DFT results

According to DFT-HSE06, Sr3Cu2Cd2Sb4 (No. 164) has a calculated direct band gap of 0.94 eV, a calculated band gap with SOC of 0.48 eV and a calculated direct band gap with SOC of 0.75 eV. According to DFT-HSE06, KYP2S6 (No. 2) has a calculated direct band gap of 3.64 eV and a calculated band gap with SOC of 3.54 eV. According to r2SCAN+rVV10, Cs4NpO5 (No. 79) has a calculated direct band gap of 1.68 eV and a calculated band gap with SOC of 1.40 eV. At the DFT-HSE06 level, Rb2TiI2Cl4 (No. 139) shows a calculated direct band gap of 2.43 eV, a calculated band gap with SOC of 2.16 eV and a calculated direct band gap with SOC of 2.18 eV.